Task: estimate the r2SCAN+D3(BJ) result for calcium scandate (Fd-3m, cubic).
Answer: cell volume V (Z = 8) 738.4 Å³

Q: What does HSE06+D3 give for W4Sb(N2)(N3)23 (P1)?
A: The cell volume V (76 atoms) is 1121 Å³.